First-principles data

| formula | system | method | film RI at 193 nm | film k at 193 nm |
|---|---|---|---|---|
| β-cobalt monoaluminide | gap: HSE06, wavelength: 193, period: 100, width: 30, height: 150 | r²SCAN, with independent particles | 2.47 | 2.01 |
| spinel zinc chromite | gap: G0W0, wavelength: 193, period: 100, width: 30, height: 150 | r²SCAN with the gap of VASP's G0W0 from r²SCAN, with independent particles | 2.84 | 0.56 |